Calculated properties

Calculations on TcTi5La6Sb5AsO36 (No. 5) with r²SCAN yield a shear modulus of 57 GPa and a Young's modulus of 151 GPa. With r²SCAN, we obtain for a random alloy of Ru0.5Sc0.5Al (Pm-3m) (remark: The cell didn't keep the structure that is given, since its atoms moved up to 1.5 Å from their sites and it was strained by 7%, so its values are those of a distorted form) a mixing energy of 36.1 meV/atom, an interaction parameter of 0.289 eV per shared site, a density of 5.12 g/cm³ and a volume above Vegard's law of 2.0 %. With r²SCAN+U, we obtain for CoCr(PO4)2 (P21/m) a shear modulus of 63.7 GPa, a Young's modulus of 150 GPa, a Poisson ratio of 0.18, a density of 3.81 g/cm³, a hydrostatic bulk modulus of 75.8 GPa and a universal anisotropy index of 0.18. With r²SCAN+U, we obtain for Ca3Mn2Si3O12 (I41/a) (at 600 K) a cubic forces at classical thermal displacements percent of harmonic of 20, a four phonon percent of heat carrying phonons scattering of 9 and a tunnelling percent of conductivity of 60. Calculations on Li on Ca's site in Ca3Ga2N4 (C2/c) (site 4e at 0 0.1 0.25, in the growth that favours it most) with r²SCAN with HSE06 band edges yield a formation energy with Fermi level at valence band top (charge +1) of 2.56 eV, a formation energy with Fermi level at valence band top (charge 0) of 2.15 eV and a formation energy with Fermi level at valence band top (charge -1) of 2.17 eV. With r²SCAN, we obtain for CoFeTiHf (No. 216) a colour CIELAB (L*) of 78, a colour CIELAB (a*) of 0.00, a colour CIELAB (b*) of -2 and a colour CIELAB (C*) of 2. With r²SCAN+rVV10, we obtain for the rhombohedral InSe(0001)/TlBiTe2(0001) interface a work of separation of 0.18 J/m², a shortest distance across of 3.25 Å and an interface dipole of 0.10 eV. With r²SCAN, we obtain for BaSr2Au9 (R-3m) a field gradient Vzz (Ba) of 12.7 ×10²¹ V/m², a field gradient's asymmetry (Ba) of 0.00, a quadrupole coupling size (Ba) of 72.4 MHz, a highest NQR line (Ba) of 36.2 MHz, a field gradient Vzz (Sr) of -0.38 ×10²¹ V/m² and a field gradient's asymmetry (Sr) of 0.00. With r²SCAN, we obtain for Ta5N6 (P63/mcm) (at 300 K) a median free path (heat carriers) of 41 nm, a median speed (heat carriers) of 2.5 km/s and a median lifetime (heat carriers) of 18 ps. Calculations on electrons in CaZrV2O8 (I-4m2) with HSE06 with spin–orbit coupling yield a Seebeck coefficient at 600 K (doping 1e+18 per cm³) of -576 μV/K, a Seebeck coefficient at 600 K (doping 1e+19 per cm³) of -379 μV/K, a Seebeck coefficient at 600 K (doping 1e+20 per cm³) of -191 μV/K and a Seebeck coefficient at 600 K (doping 1e+21 per cm³) of -59 μV/K. With r²SCAN, we obtain for Sr3CuGa3 (C2/m) a plasma frequency of 3.01 eV, a rms Fermi velocity of 3.74 ×10⁵ m/s, a resistivity times mean free path of 23.3 ×10⁻¹⁶ Ω m², a lowest plasma frequency of 1.61 eV, a highest plasma frequency of 4.26 eV and a resistivity times mean free path along best axis of 11.9 ×10⁻¹⁶ Ω m². With rSCAN, we obtain for Ir9TiHf2 (No. 164) a theoretical band gap of 0.00 eV. With r²SCAN, we obtain for Cr4MnZnS8 (No. 216) (at 600 K) a lattice thermal conductivity of 7.9 W/(m K), an isotopically pure lattice thermal conductivity of 8.0 W/(m K), a lattice thermal conductivity in 100 nm grains of 4.6 W/(m K), a lattice thermal diffusivity of 3.6 mm²/s, an isochoric heat capacity of 2.21 MJ/(m³ K) and a heat capacity weighted anharmonic linewidth percent of frequency of 1.4. Calculations on electron transport in AlLi3H6 (No. 148) with r²SCAN with spin–orbit coupling yield a Seebeck coefficient at 600 K (doping 1e+18 per cm³) of -745 μV/K, a Seebeck coefficient at 600 K (doping 1e+19 per cm³) of -546 μV/K, a Seebeck coefficient at 600 K (doping 1e+20 per cm³) of -349 μV/K and a Seebeck coefficient at 600 K (doping 1e+21 per cm³) of -159 μV/K. Calculations on the (010) surface of MgHg2S3 (Imm2) (ending in HgS over MgS, from the bulk band edges) with HSE yield a surface ionization energy of 6.70 eV. With r²SCAN+rVV10 with HSE06 band edges, we obtain for Bi(0001) on HfO2(110) (polar orthorhombic hafnia structure) an electron barrier of 3.04 eV. With r²SCAN, we obtain for RhBO3 (No. 167) a shear modulus of 118 GPa, a Young's modulus of 303 GPa, a Poisson ratio of 0.28, a density of 5.96 g/cm³, a hydrostatic bulk modulus of 219 GPa and a universal anisotropy index of 1.1. Calculations on Mn2CoO6 (No. 64) with HSE yield a theoretical least direct gap of 2.85 eV. With r²SCAN, we obtain for RhNi2 (No. 63) an elastic constant (C11) of 313 GPa, an elastic constant (C12) of 177 GPa, an elastic constant (C13) of 185 GPa, an elastic constant (C22) of 325 GPa, an elastic constant (C23) of 185 GPa and an elastic constant (C33) of 317 GPa. Calculations on freieslebenite (PbAgSbS3) with r²SCAN yield an electrons per atom (filled shells, Ag 4d) of 9.9, a band centre from the valence band top (filled shells, Ag 4d) of -3.30 eV, an electrons per atom (filled shells, Pb 6s) of 1.9, a band centre from the valence band top (filled shells, Pb 6s) of -7.68 eV, an electrons per atom (filled shells, Pb 6p) of 1.5 and an electrons per atom (filled shells, Sb 5s) of 1.8. Calculations on CdMgTeSe (No. 9) with r²SCAN+rVV10 and r²SCAN yield an electron Frohlich coupling of 0.542, an electron polaron binding of 15 meV, an electron polaron mass of 0.18 m_e, a hole Frohlich coupling of 1.07, a hole polaron binding of 30 meV and a mean longitudinal polar phonon of 27 meV. With r²SCAN+rVV10, we obtain for Cs2GeP2 (No. 72) a theoretical band gap of 1.39 eV. Calculations on AlAg2MgBa (No. 119) (-1% uniaxial strain along [110]) with MACE-MPA-0 (machine-learned potential) yield a volume of 25.4 Å³/atom. With MS0, we obtain for NpCl3 (No. 176) (+1.5% uniaxial strain along [0001], other dimensions held) a largest spin moment on one atom of 3.975 μB, an energy relative to the unstrained cell of 0.863 meV/atom and a uniaxial stress, positive in tension of 1.027 GPa.